DFT results

Q: What does r²SCAN+rVV10 give for In2SiTe6 [C2/c]?
A: The electrons per atom (filled shells, In 5s) is 1.2, the band centre from the valence band top (filled shells, In 5s) is -5.73 eV, the electrons per atom (filled shells, In 5p) is 1.7, the electrons per atom (filled shells, Si 3p) is 2.5, the electrons per atom (filled shells, Te 5s) is 1.8 and the band centre from the valence band top (filled shells, Te 5s) is -10.87 eV.

Q: What does PBEsol give for Ba2Y2Ag2SeS5 [Cm]?
A: The lowest optical phonon at the zone centre (negative if imaginary) is 20.40 cm⁻¹.

Q: What does r²SCAN give for CeCu2LaO2Se2 [P4mm]?
A: The electrons per atom (filled shells, Se 4p) is 4.8 and the band centre from the valence band top (filled shells, Se 4p) is -4.59 eV.

Task: estimate the r²SCAN result for the P_Se defect in chalcopyrite AgGaSe2 [I-42d] (substitution level 1/16).
Answer: lattice constant a 5.993 Å, lattice constant c 10.97 Å, mean distance from the doped site to its 4 nearest neighbours 2.370 Å and change in volume per atom -1.026 %

Q: What does r²SCAN+rVV10 with HSE06 band edges give for the H_i defect in Cu2HgSnTe4 [I-42m] (under the most favorable growth conditions for the defect)?
A: The formation energy with Fermi level in mid gap is 1.61 eV.

Task: estimate the r²SCAN result for Bi2Sc5Sn2 [Cmce].
Answer: formation energy -0.79 eV per atom

Q: What does r²SCAN give for Sc2ZrAlN [P4/mmm]?
A: The field gradient Vzz (N) is -0.49 ×10²¹ V/m², the field gradient's asymmetry (N) is 0.00, the quadrupole coupling size (N) is 0.243 MHz and the highest NQR line (N) is 0.183 MHz.

Task: estimate the r²SCAN result for AcCu2H6K [C2/c].
Answer: electrons per atom (filled shells, K 3p) 6.0, band centre from the valence band top (filled shells, K 3p) -14.01 eV, electrons per atom (filled shells, Ac 6d) 1.9, band centre from the valence band top (filled shells, Ac 6d) -2.75 eV, electrons per atom (filled shells, Ac 5f) 0.4 and band centre from the valence band top (filled shells, Ac 5f) -2.54 eV

Q: What does HSE06 give for Al2Cl8Eu [P2/c]?
A: The calculated layer band gap is 4.31 eV.

Q: What does r²SCAN+U give for La5Mo4O16 [P1]?
A: The elastic constant (C11) is 238 GPa, the elastic constant (C12) is 112 GPa, the elastic constant (C13) is 104 GPa, the elastic constant (C22) is 235 GPa, the elastic constant (C23) is 103 GPa and the elastic constant (C33) is 172 GPa.

Q: What does r²SCAN+rVV10 give for P213 PdGa(100) on P63/m Nb3Se4(10-10)?
A: The work of separation is 1.38 J/m², the shortest distance across is 2.63 Å and the contact potential is 0.855 eV.

Task: estimate the HSE06 result for BeS3Si [P42/mnm].
Answer: calculated band gap 3.54 eV

Task: estimate the HSE06 with spin-orbit coupling where it matters result for GaSeSi [R-3m] (carriers: electrons).
Answer: mean electron effective mass 0.18 electron masses

Q: What does LDA give for Ca2Ge2Ni3P2Pd [C2] (using the Ca2PdRh3Ge2P2 cell parameters)?
A: The density of states within about 0.2 eV of the Fermi level is 0.592 states/eV per atom.

Task: estimate the r²SCAN result for LaGeSbO6 [P312].
Answer: nearest neighbours (Ge–O) 1.91 Å, nearest neighbours (Sb–O) 1.98 Å and nearest neighbours (La–O) 2.46 Å

Q: What does HSE06 give for AlGaSe2 [I4/mcm]?
A: The calculated band gap is 0.58 eV.

Q: What does r²SCAN give for AuRh2Zn8 [C2/m]?
A: The electrons per atom (filled shells, Rh 4d) is 8.9, the band centre from the Fermi level (filled shells, Rh 4d) is -2.39 eV, the electrons per atom (filled shells, Au 5d) is 9.8, the band centre from the Fermi level (filled shells, Au 5d) is -5.44 eV, the electrons per atom (filled shells, Zn 3d) is 10 and the band centre from the Fermi level (filled shells, Zn 3d) is -7.62 eV.

Q: What does r²SCAN give for Ba2LuAsO6 [Fm-3m]?
A: The mean electron effective mass is 0.39 electron masses.

Q: What does r²SCAN+rVV10 give for Au2F11HMg [P21/c]?
A: The nearest neighbours (H–F) is 0.98 Å, the nearest neighbours (Au–F) is 1.88 Å and the nearest neighbours (Mg–F) is 1.95 Å.

Q: What does PET-OMAD-S (machine-learned potential) give for CGe3Pb6 [R3m]?
A: The formation energy is 0.60 eV per atom.

Q: What does r²SCAN give for Ca2CuPd2 [C2/c]?
A: The colour CIELAB (L*) is 75, the colour CIELAB (a*) is 4, the colour CIELAB (b*) is 2 and the colour CIELAB (C*) is 5.

Q: What does r²SCAN give for Cr5RuTa6 [Immm]?
A: The plasma frequency is 5.02 eV, the rms Fermi velocity is 4.72 ×10⁵ m/s, the resistivity times mean free path is 10.2 ×10⁻¹⁶ Ω m², the lowest plasma frequency is 4.76 eV, the highest plasma frequency is 5.48 eV and the resistivity times mean free path along best axis is 8.67 ×10⁻¹⁶ Ω m².

Task: estimate the r²SCAN+U result for CoMn2SiO4 [Cm] (at 300 K).
Answer: lattice thermal conductivity 3.4 W/(m K), isotopically pure lattice thermal conductivity 3.4 W/(m K), lattice thermal conductivity in 100 nm grains 2.6 W/(m K), lattice thermal diffusivity 1.3 mm²/s, isochoric heat capacity 2.60 MJ/(m³ K) and heat capacity weighted anharmonic linewidth percent of frequency 3.4

Q: What does r²SCAN+rVV10 with HSE06 band edges give for P-421m BaS3(100) deposited on P4/nmm LaOCl(001)?
A: The valence offset (film less substrate) is 1.91 eV and the conduction offset (film less substrate) is -1.24 eV.

Q: What does HSE06 give for MnS6Ti2 [P-3m1]?
A: The electronic permittivity is 13.1, the refractive index is 3.61, the birefringence is 1.456, the reflectance below the gap is 0.321 and the electronic polarisability is 32.5 Å³ per formula unit.

Task: estimate the r²SCAN result for Mo4Ti3 [I4/mmm] (-0.8% equibiaxial strain in (001)).
Answer: density of states within about 0.2 eV of the Fermi level 0.982 states/eV per atom, energy relative to the unstrained cell 2.343 meV/atom and mean in-plane stress, positive in tension -2.941 GPa

Q: What does r²SCAN+rVV10 with HSE06 band edges give for Fm-3m HfO2(110) deposited on Pnma SnS(100)?
A: The valence offset (film less substrate) is -2.59 eV and the conduction offset (film less substrate) is 1.62 eV.

Task: estimate the r²SCAN result for InO6RuSr2 [P21/c].
Answer: electron density of states mass 4.7 m_e, effective density of conduction states at 300 K 2.5e+20 per cm³, distance to the next conduction band of its spin 0.01 eV, hole mass 2.9 m_e, hole density of states mass 3.0 m_e and effective density of valence states at 300 K 1.3e+20 per cm³

Task: estimate the HSE06+BSE result for GaAl4N5 [Immm].
Answer: binding energy of the lowest direct exciton 0.370 eV and refractive index at 589 nm with excitons 2.258

Task: estimate the PBEsol result for CsKNaAu3Bi2 [R3m].
Answer: longitudinal speed of sound in a polycrystal 2.076 km/s, transverse speed of sound in a polycrystal 1.141 km/s and elastic Debye temperature 121.9 K

Q: What does r²SCAN+rVV10 give for K3LaNd2Te6 [C2/m]?
A: The electron density of states mass is 1.3 m_e, the effective density of conduction states at 300 K is 3.8e+19 per cm³, the distance to the next conduction band is 0.21 eV, the hole mass is 0.62 m_e, the hole density of states mass is 1.1 m_e and the effective density of valence states at 300 K is 3.1e+19 per cm³.

Q: What does r²SCAN+SOC give for p-type transport in In5Sb3SnTe [P1] (remark: The undoped crystal's own electrons and holes change the coefficient by 10 μV/K or more up to 10¹⁹ per cm³ at 300 K, up to 10¹⁹ at 600 K and up to 10²⁰ at 900 K, and the second set's often at heavier doping and lower temperature too. Those values, of which some even have their sign reversed, hang on the gap, and on giving electrons and holes the same relaxation time. r2SCAN usually makes a gap too narrow. HSE06 gives these bands a gap of 0.12 eV)?
A: The Seebeck coefficient at 600 K (doping 1e+18 per cm³) is -44 μV/K, the Seebeck coefficient at 600 K (doping 1e+19 per cm³) is 140 μV/K, the Seebeck coefficient at 600 K (doping 1e+20 per cm³) is 149 μV/K and the Seebeck coefficient at 600 K (doping 1e+21 per cm³) is 53 μV/K.